[r²SCAN+rVV10] Cu2O(111) [Pn-3m] on top of ScAlN2(100) [Pmc21] [wurtzite (11-20)]: ideal work of separation = 2.01 J m⁻², minimum atom–atom distance between film and substrate = 1.78 angstrom, potential step due to the interface dipole = 0.00 eV
[r²SCAN+rVV10] a-Sn0.44Si0.29Zn0.15In0.12O1.79 (remark: a learned potential made the glass; this method failed its lab check; its conductivities tend to be low): kAF (T = 100 K) = 0.398 W/m·K, kAF (T = 150 K) = 0.521 W/m·K, kAF (T = 200 K) = 0.602 W/m·K, kAF (T = 250 K) = 0.658 W/m·K, kAF (T = 400 K) = 0.747 W/m·K, kAF (T = 500 K) = 0.775 W/m·K
[r²SCAN shifted to the HSE06 gap] orthorhombic BaTeO3 (Pnma, orthorhombic): a-axis refractive index at 589 nm = 1.83, refractive index nb at 589 nm = 1.93, nc(589 nm) = 1.96
[hybrid DFT (HSE06)] amorphous hafnium-oxygen (33.3 at.% Hf and 66.7 at.% O), V_O, mean over sites (remark: this method missed its lab check; a learned potential made the glass): ε_vert(-1→0) − E_VBM = 3.99 eV, vertical CTL (-1 → 0) depth from the CBM = 1.64 eV, ε_vert(-2→-1) − E_VBM = 4.12 eV, vertical CTL (-2 → -1) depth from the CBM = 1.51 eV
[DFT (r2SCAN)] tetragonal TiZrClF5 (I4mm, tetragonal) (remark: not the ground state): maximum zone-centre vibrational frequency of the computational cell = 539.1 1/cm, largest local spin magnetic moment μ_spin = 1.378 μB
[DFT (r2SCAN)] monoclinic Mn9Mo2Sc (C2, monoclinic): n(Sc 3d) per atom summed over filled states = 1.9, occupied Sc 3d band center relative to the Fermi level = -1.90 eV, n(Mo 4d) per atom summed over filled states = 5.5, occupied Mo 4d band center relative to the Fermi level = -1.89 eV, n(Mn 3d) per atom summed over filled states = 5.7, occupied Mn 3d band center relative to the Fermi level = -3.06 eV
[DFT (r2SCAN)] Pu2AsON (P3m1): net spin moment = 1.60 μB/atom
[DFT (r2SCAN)] Rb2Cu2ScS4 (C2/m): bare plasma frequency ωpl = 1.70 eV, rms electron group velocity at EF = 2.77 ×10⁵ m/s, resistivity–mean free path product (ρλ) = 48.6 ×10⁻¹⁶ Ω m², ħω_p,min = 0.20 eV, maximum plasma frequency = 2.39 eV, best-axis ρλ = 26.5 ×10⁻¹⁶ Ω m²
[DFT (r2SCAN)] cubic GaAs, O_As–V_Ga pair (remark: v_Ga can rearrange into a lower defect): binding energy (O_As[+1] + V_Ga[−1] -> (O_As-V_Ga)[0], positive means attraction) = 1.50 eV, binding energy (O_As[+1] + V_Ga[−2] -> (O_As-V_Ga)[−1], positive means attraction) = 1.75 eV, binding energy (O_As[+1] + V_Ga[−3] -> (O_As-V_Ga)[−2], positive means attraction) = 1.96 eV
[DFT (r2SCAN)] Zr6Sb2N (C2/m): bulk modulus B = 129 GPa
[hybrid DFT (HSE06)] Ba3CaPdO6 (R-3c), (02-21) surface, ending in O over O and Ba, from the bulk band edges: CBM depth below vacuum = 1.70 eV
[r²SCAN+rVV10] monoclinic C14H14S2 (P21, monoclinic): C44 = 3.3 GPa, C55 = 4.6 GPa, C66 = 4.3 GPa, C15 = 2.2 GPa, C25 = 0.3 GPa, C35 = -3.5 GPa